Simulation summary

Hg2GeSiAs4 (Fmm2) | DFT (PBEsol) (remark: doubtful: it relaxed to a cell whose proportions differ from the given one's by over 8%) | unit-cell volume 796.2 Å³ | number of formula units Z 4
Sr₂ZnO₂Se (R3m, rhombohedral) | DFT (r2SCAN) | volume of the unit cell (hexagonal axes) 353.3 Å³ | number of formula units Z 3
TiFeCoGa (F4̄3m, cubic) | DFT (r2SCAN) | unit cell volume (Z = 4) 190.9 Å³ | volume per atom 11.93 Å³
CoRhAsO₆ (P3̄1c, trigonal) | r2SCAN+U | unit-cell volume (18 atoms) 184.0 Å³
CoSbF₆ (P1̄, triclinic) | r2SCAN+U+rVV10 | cell volume (Z = 4) 421.8 Å³ | volume per atom 13.18 Å³
MgInBr2Cl (P4/mmm) | BEEF-vdW | cell volume V 146.4 Å³ | number of atoms in the cell 5
TiVB₂ (P2₁/m, monoclinic) | DFT (r2SCAN) | volume of the unit cell (Z = 2) 77.84 Å³
PdAgSn₈ (C222, orthorhombic) | revPBE | cell volume (Z = 2) 535.2 Å³
CsMnAuF₆ (Imma, orthorhombic) | PBE+U | conventional cell volume 648.7 Å³ | number of atoms in the cell 36 | volume per atom 18.02 Å³
Co₄ZnGa₅ (P4/mmm, tetragonal) | DFT (r2SCAN) | volume of the conventional unit cell (Z = 1) 123.7 Å³ | volume per atom 12.37 Å³
Ga6N5As (P31m) | GFN1-xTB (tight binding) | cell volume 172.1 Å³ | number of atoms in the cell 12 | volume per atom 14.34 Å³
Ba₂Pd₃P₃ (Immm, orthorhombic) | PET-OMat-S (machine-learned potential) | unit-cell volume 676.1 Å³ | number of atoms in the cell 32 | volume per atom 21.13 Å³
InGaAl₂P₃As (Cm, monoclinic) | PET-OMat-S (machine-learned potential) | unit cell volume 364.4 Å³ | number of formula units Z 2 | volume per atom 22.78 Å³
η-Ti₃N₂ | DFT-LDA | unit cell volume (hexagonal axes, 15 atoms) 160.7 Å³ | volume per atom 10.71 Å³
Mn₃Ru (Immm, orthorhombic) | DFT (r2SCAN) | unit cell volume (8 atoms) 110.0 Å³
In3GaPSb3 (R3m) | r2SCAN+D4 | unit-cell volume (hexagonal axes, 24 atoms) 739.7 Å³
RbCrI₃ (P1̄, triclinic) | DFT (r2SCAN) | unit-cell volume 425.1 Å³ | number of formula units Z 2 | volume per atom 42.51 Å³
SrTiTeO₆ (P312, trigonal) | DFT (r2SCAN) | cell volume (9 atoms) 125.3 Å³ | volume per atom 13.92 Å³
HfMoS₂Te₂ (P3m1, trigonal) | rev-vdW-DF2 | volume of the unit cell 139.8 Å³ | number of atoms in the cell 6 | volume per atom 23.30 Å³
AlGa₃Sb₃Bi (Pmm2, orthorhombic) | DFT (PBEsol) | unit cell volume (Z = 1) 235.9 Å³
LaBiO₂Br₂ (P4mm, tetragonal) | r2SCAN+rVV10 | unit cell volume (Z = 1) 125.4 Å³
K₄Cu₂SbBi (Amm2, orthorhombic) | PBEsol+U | volume of the conventional unit cell 519.1 Å³ | number of formula units Z 2
Rb2AgF5 (P4/mmm) | r2SCAN+rVV10 | unit cell volume 151.2 Å³ | number of atoms in the cell 8 | volume per atom 18.90 Å³
SrPtGe₂ (R3̄m, rhombohedral) | DFT (r2SCAN) | cell volume (hexagonal axes, Z = 3) 262.1 Å³